First-principles data

[r²SCAN] PtCo2 (#71): abs. cross section per particle volume (small sphere in water, 400–700 nm) = 12 μm²/μm³, abs. cross section per particle volume (small sphere in water, 700–1350 nm) = 3.3 μm²/μm³
[r²SCAN] Ni7VAs2 (#139): magnitude of e²qQ/h at the As site = 0.928 MHz, highest ν_NQR(As) = 0.464 MHz
[r²SCAN] Ni5Au (P4/mmm): elastic tensor component C13 = 172.5 GPa, elastic tensor component C33 = 226.1 GPa, elastic tensor component C44 = 104.4 GPa, largest local spin magnetic moment μ_spin = 0.800 μB, Hill-averaged Poisson ratio = 0.334, speed of sound (longitudinal, polycrystalline) = 5.098 km/s
[r²SCAN] ZnAu3La2 (#25): formation enthalpy = -0.83 eV/atom
[r²SCAN] Ni16MgLa2 (#160): La-5d N(E_F) per eV per La atom = 0.26, La-4f N(E_F) per eV per La atom = 0.044, Ni-3d N(E_F) per eV per Ni atom = 1.07
[r²SCAN] Y2GeNbN5 (Cmc21): CBM effective mass = 0.47 m_e
[r2SCAN+rVV10] BiRbCs2 (#194): electron mass m* in the basal (ab) plane = 0.18 m_e, electron effective mass along c = 0.14 m_e
[r²SCAN] Cr2PdBaO8 (#147), O 1s XPS peak, reference: IrO2, in space group 136: binding energy below the valence band edge = 529.15 eV, core-level shift = -0.85 eV, initial-state contribution to the binding energy shift = -1.56 eV, screening correction to the initial-state core-level shift = 0.71 eV